Calculated properties

Formula & Space group & Theory & Remark & Result \\
\hline
Mg3Al2O6 & R3m & DFT-PBEsol & - & unit cell volume (hexagonal axes) 347.0 Å³; number of formula units Z 3; volume per atom 10.51 Å³ \\
Chevrel-phase LiMo$_{6}$Se$_{8}$ & - & DFT-PBEsol & - & volume of the unit cell (hexagonal axes, 45 atoms) 885.3 Å³ \\
HgMn$_{5}$O$_{8}$ & F$\bar{4}$3m & PBE+U & - & unit cell volume 691.6 Å³; number of formula units Z 4 \\
AsNO & P32 & PBEsol+D3 & - & cell volume V (Z = 3) 115.1 Å³ \\
Al$_{6}$GaP$_{7}$ & R3m & DFT-PBEsol & - & cell volume (hexagonal axes, Z = 3) 857.6 Å³; volume per atom 20.42 Å³ \\
Ni & Fm-3m & DFT (LDA) & - & unit-cell volume (4 atoms) 40.18 Å³ \\
VPt3 & Pm-3m & DFT-r2SCAN & - & volume of the unit cell 59.37 Å³; number of formula units Z 1; volume per atom 14.84 Å³ \\
SeTeZr$_{3}$ & I4mm & r2SCAN+rVV10 & - & cell volume 234.3 Å³; number of atoms in the cell 10; volume per atom 23.43 Å³ \\
BaO$_{3}$Sb & R$\bar{3}$ & DFT-PBEsol & - & unit cell volume (hexagonal axes, 30 atoms) 451.9 Å³ \\
Cu$_{2}$GeHgS$_{2}$Te$_{2}$ & Fmm2 & DFT-PBEsol & - & cell volume (Z = 4) 753.1 Å³ \\
Nb$_{6}$PdW & I4/mmm & r2SCAN+rVV10 & - & cell volume (Z = 2) 275.3 Å³ \\
CdHgZnTe3 & P3m1 & DFT-PBEsol & - & unit cell volume 192.8 Å³; number of atoms in the cell 6 \\
Co$_{6}$TaW & P$\bar{6}$m2 & MACE-MPA-0 (machine-learned potential) & - & volume of the unit cell 95.36 Å³; number of atoms in the cell 8 \\
K$_{2}$Se$_{4}$ZnZr & F$\bar{4}$3m & SevenNet-0 (machine-learned potential) & - & volume of the conventional unit cell (32 atoms) 1398 Å³ \\
MgHfNiPd & Cmm2 & DFT-r2SCAN & - & volume of the conventional unit cell 392.4 Å³; number of atoms in the cell 24 \\
BaIn$_{2}$La$_{5}$ & P4/mmm & DFT-r2SCAN & - & unit-cell volume 549.6 Å³; number of atoms in the cell 16 \\
Cd$_{2}$Te$_{3}$Zn & I$\bar{4}$m2 & PET-OMAD-S+D3(BJ) (machine-learned potential) & - & cell volume (12 atoms) 370.4 Å³; volume per atom 30.87 Å³ \\
BiGaSe$_{2}$Te & R3m & DFT (LDA) & - & conventional cell volume (hexagonal axes) 375.8 Å³; number of formula units Z 3; volume per atom 25.05 Å³ \\
BaCuSbSe3 & P21/m & r2SCAN+rVV10 & - & unit cell volume 322.4 Å³; number of formula units Z 2; volume per atom 26.87 Å³ \\
InO$_{7}$ScSi$_{2}$ & C2 & DFT (LDA) & - & unit cell volume (Z = 2) 252.8 Å³ \\
hcp tantalum & P6$_{3}$/mmc & EAM (force field) & doubtful: it relaxed to a cell whose proportions differ from the given one's by over 8% & unit cell volume (2 atoms) 35.48 Å³ \\
Al$_{3}$IrMo & P$\bar{3}$m1 & DFT-r2SCAN & - & unit-cell volume (Z = 2) 168.6 Å³ \\
lanthanum copper oxytelluride & P4/nmm & PET-OMAD-S+D3(BJ) (machine-learned potential) & doubtful: it relaxed to a cell whose proportions differ from the given one's by over 8% & unit-cell volume (Z = 2) 148.6 Å³ \\
PPt$_{6}$Sb & I4mm & PET-OMAD-S (machine-learned potential) & - & cell volume 253.0 Å³; number of formula units Z 2; volume per atom 15.81 Å³ \\
Mo$_{2}$O$_{8}$TlY & P$\bar{3}$m1 & DFT-r2SCAN & - & cell volume V (Z = 1) 233.6 Å³ \\
Lu2CdS4 & Fd-3m & DFT-r2SCAN & - & conventional cell volume 1353 Å³; number of formula units Z 8 \\
InGa2Al3P6 & C2 & DFT-r2SCAN & - & conventional cell volume (Z = 2) 509.4 Å³; volume per atom 21.23 Å³ \\
AgSnSr & Pnma & DFT-r2SCAN & - & conventional cell volume (Z = 4) 326.3 Å³; volume per atom 27.19 Å³ \\
In2BAs3O12 & P63/m & r2SCANh & - & unit cell volume 491.0 Å³; number of atoms in the cell 36; volume per atom 13.64 Å³ \\
O$_{5}$RuSr$_{3}$ & Immm & DFT-PBEsol & - & unit-cell volume 257.7 Å³; number of formula units Z 2 \\
Cr$_{2}$NiO$_{6}$Sc & R3 & DFT-PBEsol & not the ground state & unit cell volume (hexagonal axes) 294.8 Å³; number of formula units Z 3; volume per atom 9.826 Å³ \\
BC$_{2}$Ta & P6$_{3}$mc & DFT-PBEsol & - & unit cell volume (8 atoms) 82.28 Å³; volume per atom 10.28 Å³ \\